Computed values

Within DFT (r2SCAN), the (11-20) facet of Zr3VFe8 (No. 160) is found to have a specific surface energy of 2.42 J/m^2.
SnF3 (No. 132) was studied in r²SCAN+SOC, where its VB spin splitting equals 0.00 meV, its linear spin-splitting coefficient for holes equals 0.00 eV Å, its spin-splitting energy ΔE (CB) equals 0.00 meV and its spin-splitting parameter α of the conduction band equals 0.00 eV Å.
Within DD-RSH-CAM, rhombohedral BiAlO3 (R3c) (+1.6% biaxial strain in the (11-20) plane) is found to have a theoretical lowest direct bandgap of 5.151 eV.
La4CoSi (No. 2) was studied in DFT (r2SCAN), where its maximum local spin magnetic moment μ_spin within a sphere equals 0.12 μ_B.
H_i in cadmium(II) telluride was studied in r²SCAN+rVV10 with HSE06 band edges, where its transition level ε(+/−) measured from the VBM equals 1.15 eV and its transition level ε(+/−) measured down from the CBM equals 0.42 eV.
YVO4 (I41/amd) (+2% biaxial strain in the (100) plane) was studied in SCAN, where its orientationally averaged effective hole mass (harmonic average) equals 4.293 mₑ.
HfMoN (No. 129) was studied in DFT-PBEsol, where its E_f equals -1.26 eV atom⁻¹.
Within DFT (r2SCAN), Sr2Pd6PTe (No. 59) is found to have a ρλ product along the least favorable axis of 63.4 ×10⁻¹⁶ Ω m².